{"compound": "Hf2PdSi2", "space_group": "No. 71", "method": "hybrid DFT (HSE06)", "lowest zone-centre optic mode frequency (negative when imaginary) [1/cm]": 121.7}